When a bismuth substitutional on titanium (site 1 of 2) in La2Ti2SiO9 (C2/m) (1 of 4 replaced) is calculated with DFT (r2SCAN) (remark: doubtful), the total spin magnetic moment of the cell is 0.500 μB and the largest on-site spin moment is 0.097 μB.

When a magnesium substitutional on lead in β-PbO2 (12.5% Mg substitution) is calculated with DFT (r2SCAN), the total spin magnetic moment of the cell is 2.001 μB and the largest on-site spin moment is 0.289 μB.

We ran DFT (r2SCAN) on a chlorine substitutional on sulfur (site 2 of 10) in CuZn3InS5 (P1) (10% Cl substitution) (remark: doubtful: the moment doesn't fit the electron count, so bands are partly filled on this k-mesh) and found that its total spin magnetic moment of the cell is 0.889 μB and its largest on-site spin moment is 0.221 μB.

We ran DFT-PBEsol on a scandium substitutional on silver in chalcopyrite AgAlTe2 (1 of 10 replaced) (remark: doubtful: the moment doesn't fit the electron count, so bands are partly filled on this k-mesh) and found that its total spin magnetic moment of the cell is 1.75 μB and its largest on-site spin moment is 0.715 μB.

When Pd substituting for Ag in Ca2AgO6I (R3) (1 in 4) is calculated with WC, the total spin magnetic moment of the cell is 1 μB and the largest on-site spin moment is 0.692 μB.

We ran r²SCAN+D3(BJ) on Ag substituting for Sn in ilmenite CdSnO3 (R-3) (25% Ag) and found that its total spin magnetic moment of the cell is 1 μB and its largest on-site spin moment is 0.301 μB.

When a phosphorus substitutional on vanadium in VSe (P6_3/mmc) (1 of 18 replaced) is calculated with hybrid DFT (HSE06) (remark: not the ground state), the total spin magnetic moment of the cell is 49.99 μB and the largest on-site spin moment is 2.684 μB.

We ran v2-sregTM on a rhenium substitutional on aluminum (4-fold site) in θ-Al2O3 (12.5% Re substitution) and found that its total spin magnetic moment of the cell is 2.006 μB and its largest on-site spin moment is 1.635 μB.

We ran mBJ on a neutral H interstitial in KTlCl2 (R-3m) (28-atom cell) and found that its total spin magnetic moment of the cell is 1 μB.

We ran r²SCAN+rVV10 on an arsenic substitutional on tin in TiCoCuSn (F-43m) (1 of 8 replaced) (remark: doubtful: the moment doesn't fit the electron count, so bands are partly filled on this k-mesh) and found that its total spin magnetic moment of the cell is 1.165 μB and its largest on-site spin moment is 0.664 μB.

We ran MS-PBEl on a phosphorus substitutional on oxygen (next to 2 Cd and 2 Sn) in MgCd2Sn3O6 (P1) (1 of 12 replaced) and found that its total spin magnetic moment of the cell is 0.999 μB and its largest on-site spin moment is 0.208 μB.

When a phosphorus substitutional on oxygen (next to 2 Al and 2 Mg) in CaTi2O4-type MgAl2O4 (1 of 40 replaced) is calculated with vdW-DF-cx, the total spin magnetic moment of the cell is 1 μB and the largest on-site spin moment is 0.345 μB.

When a neutral manganese-on-gallium antisite defect in Hf2Mn3Ga (R-3m) (24-atom simulation cell) is calculated with hybrid DFT (HSE06) (remark: doubtful), the total spin magnetic moment of the cell is 33.44 μB.

We ran HSEsol on a zirconium substitutional on titanium in Ti2V2GaS8 (Imm2) (1 of 4 replaced) (remark: doubtful: the run may have ended in a false, metastable or unconverged electronic or spin state) and found that its total spin magnetic moment of the cell is 4 μB and its largest on-site spin moment is 1.260 μB.

We ran DSH on a neutral B vacancy in LiCa4B3N6 (Im-3m) (28-atom cell) and found that its total spin magnetic moment of the cell is 1 μB.

We ran DFT (r2SCAN) on As substituting for O (site 1 of 3) in Mg3V2O8 (Cmce) (1 in 16) and found that its total spin magnetic moment of the cell is 1 μB and its largest on-site spin moment is 0.371 μB.

We ran DFT (r2SCAN) on Pt substituting for Cd in stannite Cu2CdSnS4 (I-42m) (1 in 4) (remark: doubtful: the moment doesn't fit the electron count, so bands are partly filled on this k-mesh) and found that its total spin magnetic moment of the cell is 1.185 μB and its largest on-site spin moment is 0.403 μB.

We ran DFT (r2SCAN) on a gallium substitutional on cadmium in wurtz-stannite Ag2CdSiS4 (1 of 4 replaced) and found that its total spin magnetic moment of the cell is 0.998 μB and its largest on-site spin moment is 0.242 μB.

We ran DFT (r2SCAN) on a silicon substitutional on vanadium in mcbirneyite (Cu3V2O8) (1 of 4 replaced) (remark: doubtful: two programs disagree under PBEsol) and found that its total spin magnetic moment of the cell is 5 μB.

When a neutral Ga vacancy (site 1 of 5) in Ga7AlP8 (Pm) (32-atom cell) is calculated with DFT-PBEsol (remark: doubtful), the total spin magnetic moment of the cell is 0.266 μB and the largest on-site spin moment is 0.065 μB.

We ran GAM on a phosphorus substitutional on carbon (4-fold site) in Al6C3N2 (R-3m) (1 of 12 replaced) (remark: doubtful) and found that its total spin magnetic moment of the cell is 0.126 μB and its largest on-site spin moment is 0.004 μB.

We ran PBEsol+U on a neutral interstitial silver atom in ZnN6 (P1) (28-atom simulation cell) and found that its total spin magnetic moment of the cell is 1 μB and its largest on-site spin moment is 0.151 μB.

When Nb substituting for Te (3-fold site) in Ga2Te5 (I4/m) (1 in 20) is calculated with TASK, the total spin magnetic moment of the cell is 0.989 μB and the largest on-site spin moment is 0.861 μB.

We ran DFT (r2SCAN) on an arsenic substitutional on magnesium in MgO2 (Pa-3) (1 of 16 replaced) and found that its total spin magnetic moment of the cell is 1 μB.